Calculated properties

r²SCAN predicts that Ba4Sr4CaCd3Mo4O24 (No. 2) has a net magnetic moment of 0.00 μB/formula unit.
r²SCAN predicts that MgZn12 (I4/mmm) has a net magnetic moment of 0.00 μB/formula unit.
r²SCAN+rVV10 gives CsAsH2 (Amm2) a net magnetic moment of 0.00 μB/formula unit.
PBEsol gives VCd (No. 11) a net magnetic moment of 0.19 μB/formula unit.
r²SCAN gives La3Ni10H17 (No. 162) a net magnetic moment of 0.00 μB/formula unit.
WC gives CoIrGeSi (No. 25) (remark: another spin order may be lower) a net magnetic moment of 0.60 μB/formula unit.
r²SCAN+rVV10 predicts that CoPS (Pmn21) has a net magnetic moment of 0.00 μB/formula unit.
PBE+U predicts that triclinic NiV2O6 has a net magnetic moment of 2.00 μB/formula unit.
r²SCAN+U+rVV10 gives CuGeO3 (No. 59) a net magnetic moment of 0.00 μB/formula unit.
r²SCAN gives Sc3Co2PdAg3Zn3 (No. 44) (remark: another spin order may be lower) a net magnetic moment of 2.42 μB/formula unit.
r²SCAN+rVV10 gives Cu2AuAsS4 (I-42m) a net magnetic moment of 0.00 μB/formula unit.
r²SCAN predicts that NiPS (Pmn21) (remark: the magnetic order is undecided) has a net magnetic moment of 0.54 μB/formula unit.